Q: What does r2SCAN meta-GGA give for arsenopyrite-type RhP2 in P21/c (at T = 600 K)?
A: The percentage ratio of third-order to harmonic forces under classical thermal sampling is 16, the percent of heat-carrying phonon scattering due to four-phonon processes is 3 and the coherence contribution to lattice thermal conductivity in percent is 1.

Q: What does r²SCAN+U give for MgNiPdO4 in Imma (at T = 300 K)?
A: The percentage ratio of third-order to harmonic forces under classical thermal sampling is 15, the percent of heat-carrying phonon scattering due to four-phonon processes is 3 and the coherence contribution to lattice thermal conductivity in percent is 1.

Q: What does r2SCAN meta-GGA give for CaInF3 in R3m (at T = 300 K)?
A: The percentage ratio of third-order to harmonic forces under classical thermal sampling is 28, the percent of heat-carrying phonon scattering due to four-phonon processes is 12 and the coherence contribution to lattice thermal conductivity in percent is 13.

Q: What does r²SCAN+rVV10 give for Cu2MnAlTe4 in I-42m (at T = 300 K)?
A: The percentage ratio of third-order to harmonic forces under classical thermal sampling is 23, the percent of heat-carrying phonon scattering due to four-phonon processes is 21 and the coherence contribution to lattice thermal conductivity in percent is 1.

Q: What does r2SCAN meta-GGA give for InAlO3 in P63/mmc (at T = 600 K)?
A: The percentage ratio of third-order to harmonic forces under classical thermal sampling is 20, the percent of heat-carrying phonon scattering due to four-phonon processes is 6 and the coherence contribution to lattice thermal conductivity in percent is 4.

Q: What does r2SCAN meta-GGA give for IrIn3 in Pnma (at T = 600 K)?
A: The percentage ratio of third-order to harmonic forces under classical thermal sampling is 28, the percent of heat-carrying phonon scattering due to four-phonon processes is 13 and the coherence contribution to lattice thermal conductivity in percent is 22.

Task: estimate the r2SCAN meta-GGA result for BaCaSn in P4/nmm (at 600 K).
Answer: percentage ratio of third-order to harmonic forces under classical thermal sampling 25, percent of heat-carrying phonon scattering due to four-phonon processes 19 and coherence contribution to lattice thermal conductivity in percent 8

Task: estimate the r²SCAN+U+rVV10 result for Co3MnO8 in R-3m (at T = 600 K).
Answer: percentage ratio of third-order to harmonic forces under classical thermal sampling 17, percent of heat-carrying phonon scattering due to four-phonon processes 7 and coherence contribution to lattice thermal conductivity in percent 3

Q: What does r²SCAN+U give for FeGa2(PO4)3 in C2 (at T = 300 K)?
A: The percentage ratio of third-order to harmonic forces under classical thermal sampling is 14.

Task: estimate the r2SCAN meta-GGA result for Ti2ZnN MAX phase (at T = 300 K).
Answer: percentage ratio of third-order to harmonic forces under classical thermal sampling 14, percent of heat-carrying phonon scattering due to four-phonon processes 11 and coherence contribution to lattice thermal conductivity in percent 1

Task: estimate the r2SCAN meta-GGA result for CaGeO3 in C2/c (at T = 300 K).
Answer: percentage ratio of third-order to harmonic forces under classical thermal sampling 16, percent of heat-carrying phonon scattering due to four-phonon processes 9 and coherence contribution to lattice thermal conductivity in percent 10

Q: What does r2SCAN meta-GGA give for CaGd2O4 in Pnma (at T = 300 K)?
A: The percentage ratio of third-order to harmonic forces under classical thermal sampling is 14, the percent of heat-carrying phonon scattering due to four-phonon processes is 11 and the coherence contribution to lattice thermal conductivity in percent is 21.

Task: estimate the r²SCAN+U result for Rb5LiNiSi2O8 in C2/c (at T = 300 K).
Answer: percentage ratio of third-order to harmonic forces under classical thermal sampling 18, percent of heat-carrying phonon scattering due to four-phonon processes 21 and coherence contribution to lattice thermal conductivity in percent 42

Q: What does r2SCAN meta-GGA give for YGeF7 in P21/c (at T = 600 K)?
A: The percentage ratio of third-order to harmonic forces under classical thermal sampling is 23, the percent of heat-carrying phonon scattering due to four-phonon processes is 17 and the coherence contribution to lattice thermal conductivity in percent is 35.

Q: What does r2SCAN meta-GGA give for Ba2LaRuO6 in C2/m (at 300 K)?
A: The percentage ratio of third-order to harmonic forces under classical thermal sampling is 15, the percent of heat-carrying phonon scattering due to four-phonon processes is 19 and the coherence contribution to lattice thermal conductivity in percent is 21.

Task: estimate the r2SCAN meta-GGA result for Al5O3N3 in Pmm2 (at T = 300 K).
Answer: percentage ratio of third-order to harmonic forces under classical thermal sampling 13, percent of heat-carrying phonon scattering due to four-phonon processes 5 and coherence contribution to lattice thermal conductivity in percent 0.00

Q: What does r2SCAN meta-GGA give for VCoSi in F-43m (at T = 600 K)?
A: The percentage ratio of third-order to harmonic forces under classical thermal sampling is 16, the percent of heat-carrying phonon scattering due to four-phonon processes is 9 and the coherence contribution to lattice thermal conductivity in percent is 0.00.

Task: estimate the r2SCAN meta-GGA result for SrScO(AsO4) in C2/c (at T = 300 K).
Answer: percentage ratio of third-order to harmonic forces under classical thermal sampling 16, percent of heat-carrying phonon scattering due to four-phonon processes 14 and coherence contribution to lattice thermal conductivity in percent 16

Task: estimate the r²SCAN+U result for FeVSbO6 in P42nm (at 600 K).
Answer: percentage ratio of third-order to harmonic forces under classical thermal sampling 19, percent of heat-carrying phonon scattering due to four-phonon processes 8 and coherence contribution to lattice thermal conductivity in percent 14

Q: What does r²SCAN+U give for NiO in Fm-3m (at T = 300 K)?
A: The percentage ratio of third-order to harmonic forces under classical thermal sampling is 17, the percent of heat-carrying phonon scattering due to four-phonon processes is 10 and the coherence contribution to lattice thermal conductivity in percent is 0.00.

Task: estimate the r²SCAN+rVV10 result for ordered BaSe0.25S0.75 in Cmmm (at T = 600 K).
Answer: percentage ratio of third-order to harmonic forces under classical thermal sampling 27, percent of heat-carrying phonon scattering due to four-phonon processes 14 and coherence contribution to lattice thermal conductivity in percent 7

Task: estimate the r²SCAN+rVV10 result for Cs2ZrSe3 in Cmcm (at T = 300 K).
Answer: percentage ratio of third-order to harmonic forces under classical thermal sampling 21, percent of heat-carrying phonon scattering due to four-phonon processes 20 and coherence contribution to lattice thermal conductivity in percent 19

Q: What does r2SCAN meta-GGA give for ordered MgSe0.75S0.25 in Pm-3m (at T = 300 K)?
A: The percentage ratio of third-order to harmonic forces under classical thermal sampling is 18, the percent of heat-carrying phonon scattering due to four-phonon processes is 17 and the coherence contribution to lattice thermal conductivity in percent is 4.

Task: estimate the r2SCAN meta-GGA result for Ag2Cu2O3 in I41/amd (at 300 K).
Answer: percentage ratio of third-order to harmonic forces under classical thermal sampling 20, percent of heat-carrying phonon scattering due to four-phonon processes 14 and coherence contribution to lattice thermal conductivity in percent 8

Task: estimate the r2SCAN meta-GGA result for TmBi2O4Cl in P4/mmm (at T = 600 K).
Answer: percentage ratio of third-order to harmonic forces under classical thermal sampling 21, percent of heat-carrying phonon scattering due to four-phonon processes 12 and coherence contribution to lattice thermal conductivity in percent 11

Task: estimate the r2SCAN meta-GGA result for hexagonal GdInO3 (at T = 300 K).
Answer: percentage ratio of third-order to harmonic forces under classical thermal sampling 16, percent of heat-carrying phonon scattering due to four-phonon processes 3 and coherence contribution to lattice thermal conductivity in percent 4

Q: What does r2SCAN meta-GGA give for CaMg2Al2N4 in Cm (at T = 300 K)?
A: The percentage ratio of third-order to harmonic forces under classical thermal sampling is 14, the percent of heat-carrying phonon scattering due to four-phonon processes is 8 and the coherence contribution to lattice thermal conductivity in percent is 2.

Task: estimate the r²SCAN+rVV10 result for YPSe2S2 in P-1 (at T = 600 K).
Answer: percentage ratio of third-order to harmonic forces under classical thermal sampling 24, percent of heat-carrying phonon scattering due to four-phonon processes 12 and coherence contribution to lattice thermal conductivity in percent 12

Q: What does r²SCAN+rVV10 give for ordered CuIn0.5Al0.5Te2 in I-42m (at T = 600 K)?
A: The percentage ratio of third-order to harmonic forces under classical thermal sampling is 30, the percent of heat-carrying phonon scattering due to four-phonon processes is 29 and the coherence contribution to lattice thermal conductivity in percent is 3.

Task: estimate the r²SCAN+rVV10 result for ZrTeSe4 in P2/m (at T = 300 K).
Answer: percentage ratio of third-order to harmonic forces under classical thermal sampling 18, percent of heat-carrying phonon scattering due to four-phonon processes 11 and coherence contribution to lattice thermal conductivity in percent 5

Q: What does r2SCAN meta-GGA give for BaV2SiO8 in P-3 (at T = 600 K)?
A: The percentage ratio of third-order to harmonic forces under classical thermal sampling is 18, the percent of heat-carrying phonon scattering due to four-phonon processes is 22 and the coherence contribution to lattice thermal conductivity in percent is 35.

Q: What does r²SCAN+rVV10 give for Te2SeO7 in Pmn21 (at 300 K)?
A: The percentage ratio of third-order to harmonic forces under classical thermal sampling is 15, the percent of heat-carrying phonon scattering due to four-phonon processes is 16 and the coherence contribution to lattice thermal conductivity in percent is 15.